Calculated properties

[r²SCAN] Y2Pd5Ga (#107): E_hull = 98 meV atom⁻¹, cohesive energy of the solid = 4.77 eV atom⁻¹, Fermi-level density of states = 0.29 per eV per atom, Sommerfeld constant without mass enhancement = 5.36 mJ/(mol K²), mass per unit volume = 9.05 g/cm^3
[PBEsol+DMFT] Y2CoNi (P4/mmm): Sommerfeld coefficient γ = 18.736 mJ/(mol K²)
[r²SCAN] YOF (#62): inverse compressibility at 300 K = 124 GPa, heat capacity at constant pressure (T = 300 K) = 62.7 J/(mol K), heat capacity per unit mass at 300 K = 0.507 J g⁻¹ K⁻¹
[r2SCAN, harmonic] ordered BaHf0.5Ti0.5O3 (#225): r2SCAN first phonon gap ω_top/ω_bottom (no gap = 1) = 1.34, zero-point energy (r2SCAN) = 55.1 meV atom⁻¹, harmonic vibrational entropy at 298 K from r2SCAN = 116.5 J/(mol K)